First-principles data

We ran HSE06 hybrid DFT on SrYSi4 in I-4m2 and found that its cell volume (Z = 2) is 253.1 Å³. When NiAl in P6/mmm is calculated with optB86b-vdW, the cell volume V is 83.55 Å³ and the number of atoms in the cell is 6. When NbCo2Ti in Fm-3m is calculated with SevenNet-0 (machine-learned potential), the cell volume (16 atoms) is 222.7 Å³ and the volume per atom is 13.92 Å³. We ran r2SCAN+D3(BJ)+SOC on BaCaSb in P4/nmm and found that its unit-cell volume is 218.5 Å³ and its number of formula units Z is 2. We ran r2SCAN+D3 on CsHgSe$_{3}$Y in Cmcm and found that its unit-cell volume (24 atoms) is 744.5 Å³. We ran r2SCAN+rVV10 on AuBi$_{2}$K$_{5}$ in I4/mcm and found that its cell volume is 1213 Å³ and its number of atoms in the cell is 32. When SnSe2 in P21 is calculated with r2SCAN+SOC, the unit cell volume is 406.6 Å³ and the number of formula units Z is 4. We ran r2SCAN+U on K3Cu2HgF9 in C2 and found that its unit cell volume is 440.1 Å³ and its number of formula units Z is 2.